Calculated properties

orthorhombic Nb2O5 (Pmmn) / MACE-MPA-0+D3(BJ) (machine-learned potential) / unit cell volume: 202.9 Å³ / number of atoms in the cell: 14
orthorhombic CaHf2O6Sr (Cmcm) / r2SCAN / unit cell volume: 529.2 Å³ / number of formula units Z: 4
InBNP (R3m) / r2SCAN+D3(BJ) / cell volume V (hexagonal axes, 12 atoms): 165.1 Å³
orthorhombic BaCuZn2 (Cmcm) / rSCAN / volume of the unit cell: 364.6 Å³ / number of atoms in the cell: 16
PtCoSi2 (Pmc21) / PBE / unit cell volume (Z = 2): 107.7 Å³
tetragonal Ag2CdS4V (I-4) / r2SCAN+rVV10 / unit cell volume: 358.8 Å³ / number of atoms in the cell: 16
rhombohedral Fe (R-3m) / EAM (force field) / cell volume (hexagonal axes, 9 atoms): 107.5 Å³
monoclinic O2SnZn (Pm) / r2SCAN / unit cell volume: 181.3 Å³ / number of atoms in the cell: 12
Ni (Fm-3m) / BEEF-vdW / cell volume V (4 atoms): 44.60 Å³
triclinic F12HIr2Na5 (P1) / r2SCAN / cell volume: 255.0 Å³ / number of formula units Z: 1
trigonal PtTe2 (P-3m1) / PBE+D3(BJ) / unit-cell volume: 71.96 Å³ / number of atoms in the cell: 3 / volume per atom: 23.99 Å³
SrCu2In5 (C2/m) / r2SCAN / cell volume: 367.2 Å³ / number of atoms in the cell: 16
reidite (O4SiZr) (I41/a) / PBE0 / unit cell volume (Z = 4): 234.5 Å³
α′H-Ca2O4Si (Pnma) / r2SCAN / unit cell volume (Z = 4): 363.7 Å³
monoclinic As4Li4NiPd (C2/m) / PBEsol / cell volume V: 340.8 Å³ / number of atoms in the cell: 20 / volume per atom: 17.04 Å³
rhombohedral MoO6V3 (R3) / r2SCANh / volume of the conventional unit cell (hexagonal axes): 311.4 Å³ / number of formula units Z: 3 / volume per atom: 10.38 Å³
monoclinic Ge5Mo3Ti3 (Cm) / LDA / unit-cell volume (Z = 2): 382.2 Å³
InGa3Se2S2 (P3m1) / r2SCAN+D4 / unit cell volume: 195.1 Å³ / number of formula units Z: 1 / volume per atom: 24.38 Å³
orthorhombic Co3Ta (Fmmm) / r2SCAN / unit cell volume: 193.7 Å³ / number of atoms in the cell: 16
monoclinic CdCu2S3SeSi (Cm) / r2SCAN / cell volume V (16 atoms): 317.1 Å³
NbVN2 (P4/mmm) / MACE-MPA-0 (machine-learned potential) / cell volume V (Z = 1): 39.48 Å³
monoclinic CaCrMnO4 (Pc) / r2SCAN+U / unit-cell volume: 293.2 Å³ / number of formula units Z: 4 / volume per atom: 10.47 Å³
trigonal SeTaTe (P3m1) / r2SCAN+rVV10 / cell volume (Z = 1): 73.80 Å³
monoclinic Br4Cl2Cs5Rb (C2/m) / HSE06 / volume of the conventional unit cell: 1117 Å³ / number of atoms in the cell: 24
schafarzikite-type CoO4Sb2 / r2SCAN+U / unit cell volume: 435.1 Å³ / number of atoms in the cell: 28
orthorhombic Sc6SiZn5 (Cmmm) / r2SCAN / unit cell volume (Z = 2): 438.0 Å³ / volume per atom: 18.25 Å³
InGa3N4 (Pmn21) / HSE06 / cell volume (16 atoms): 196.6 Å³
Ba4PdRh7Cd4 (Cm) / PBEsol / unit-cell volume (Z = 2): 793.0 Å³
Li18Be8O17 (C2) / r2SCAN / unit cell volume: 674.2 Å³ / number of formula units Z: 2 / volume per atom: 7.840 Å³
orthorhombic B2Ca3O6 (Pnnm) / r2SCAN / cell volume (22 atoms): 272.1 Å³ / volume per atom: 12.37 Å³
tetragonal AmBa2Cu2NbO8 (P4/mmm) / r2SCAN+U / unit-cell volume (14 atoms): 187.3 Å³
ST12 C / RPBE / unit-cell volume (12 atoms): 68.70 Å³